Formula & Symmetry & Functional & Heat capacity at constant pressure at 300 K (r2SCAN) [J/(mol K)] & lab value \\
\hline
tetragonal ThC₂ & I4/mmm, No. 139 & r2SCAN, quasi-harmonic to first order, at constant pressure, with the electrons' part, if any & 58.5 & ThC2 (C2/c): heat capacity 13.55 cal/(mol K) (293 K) \\
orthorhombic HfTi₄As₃ & Pnma, No. 62 & r2SCAN, quasi-harmonic to first order, at constant pressure, with the electrons' part, if any & 192.0 & - \\
orthorhombic Y₂CdN & Cmcm, No. 63 & r2SCAN, quasi-harmonic to first order, at constant pressure, with the electrons' part, if any & 94.0 & - \\
cubic Mg₃HfNi₈Ga₄ & Pm-3m, No. 221 & r2SCAN, quasi-harmonic to first order, at constant pressure, with the electrons' part, if any & 389 & - \\
tetragonal Hf₃Te₂ & I4/mmm, No. 139 & r2SCAN+rVV10, quasi-harmonic to first order, at constant pressure, with the electrons' part, if any & 123.5 & - \\
kesterite Ag₂ZnGeS₄ & I-4, No. 82 & r2SCAN, quasi-harmonic to first order, at constant pressure, with the electrons' part, if any & 183.2 & - \\
Ti2VC3 & P-3m1 & r2SCAN, quasi-harmonic to first order, at constant pressure, with the electrons' part, if any & 105.6 & - \\
hexagonal PdBi & P6₃/mmc, No. 194 & r2SCAN, quasi-harmonic to first order, at constant pressure, with the electrons' part, if any & 50.8 & - \\
cubic Tb₄PtGa₁₂ & Im-3m, No. 229 & r2SCAN, quasi-harmonic to first order, at constant pressure, with the electrons' part, if any & 422 & - \\
orthorhombic MnCo₆Al₅ & Cmmm, No. 65 & r2SCAN, quasi-harmonic to first order, at constant pressure, with the electrons' part, if any & 266 & - \\
cubic Cr₄SnS₈ & F-43m, No. 216 & r2SCAN, quasi-harmonic to first order, at constant pressure, with the electrons' part, if any & 289 & - \\
tetragonal WRe₄Al₄ & I4/mmm, No. 139 & r2SCAN, quasi-harmonic to first order, at constant pressure, with the electrons' part, if any & 203.4 & - \\
Ag2BeGeO4 & I-4 & r2SCAN, quasi-harmonic to first order, at constant pressure, with the electrons' part, if any & 152.0 & - \\
monoclinic HfNF & P2₁/c, No. 14 & r2SCAN, quasi-harmonic to first order, at constant pressure, with the electrons' part, if any & 59.4 & - \\
Rb2Li2GeO4 & P-1 & r2SCAN, quasi-harmonic to first order, at constant pressure, with the electrons' part, if any & 182.7 & - \\
orthorhombic Ba₂In₂O₄(O₂) & Amm2, No. 38 & r2SCAN, quasi-harmonic to first order, at constant pressure, with the electrons' part, if any & 218 & - \\
cubic Cu & Fm-3m, No. 225 & r2SCAN, quasi-harmonic to first order, at constant pressure, with the electrons' part, if any & 24.4 & heat capacity 24.5 J/(mol K) (fcc, 293 K) \\
WC-type MoN & - & r2SCAN, quasi-harmonic to first order, at constant pressure, with the electrons' part, if any & 41.8 & - \\
tetragonal W₄Tc & I4/m, No. 87 & r2SCAN, quasi-harmonic to first order, at constant pressure, with the electrons' part, if any & 122.0 & - \\
orthorhombic MgB₄ & Pnma, No. 62 & r2SCAN+rVV10, quasi-harmonic to first order, at constant pressure, with the electrons' part, if any & 70.0 & heat capacity 70.35 J/(mol K) (299.53 K, corrected for impurities) \\
ferroelectric LiNbO3 & R3c & r2SCAN, quasi-harmonic to first order, at constant pressure, with the electrons' part, if any & 96.5 & heat capacity 88.5 J/(mol K) (trigonal, 298 K) \\
Cu2MnIn & Fm-3m & r2SCAN, quasi-harmonic to first order, at constant pressure, with the electrons' part, if any & 100.4 & - \\
GaVF6 & R-3 & r2SCAN+rVV10, quasi-harmonic to first order, at constant pressure, with the electrons' part, if any & 163.2 & - \\
monoclinic MnCr₂S₄ & C2/m, No. 12 & r2SCAN, quasi-harmonic to first order, at constant pressure, with the electrons' part, if any & 157.5 & - \\
tetragonal Ba₂HfO₄ & I4/mmm, No. 139 & r2SCAN, quasi-harmonic to first order, at constant pressure, with the electrons' part, if any & 151.9 & - \\
rhombohedral Ni₄AlSi₃ & R3, No. 146 & r2SCAN, quasi-harmonic to first order, at constant pressure, with the electrons' part, if any & 180.8 & - \\
cubic ScHfCo₄ & F-43m, No. 216 & r2SCAN, quasi-harmonic to first order, at constant pressure, with the electrons' part, if any & 145.2 & - \\
cubic Y₃Ni₄Ga₄ & I-43m, No. 217 & r2SCAN, quasi-harmonic to first order, at constant pressure, with the electrons' part, if any & 267 & - \\
cubic Hf₆Fe₂₃ & Fm-3m, No. 225 & r2SCAN, quasi-harmonic to first order, at constant pressure, with the electrons' part, if any & 684 & - \\
MnP-type MoAs & Pnma & r2SCAN, quasi-harmonic to first order, at constant pressure, with the electrons' part, if any & 47.8 & - \\
Zr3Si & P42/n & r2SCAN, quasi-harmonic to first order, at constant pressure, with the electrons' part, if any & 96.0 & - \\
ScSbO4 & Cmmm & r2SCAN, quasi-harmonic to first order, at constant pressure, with the electrons' part, if any & 110.4 & - \\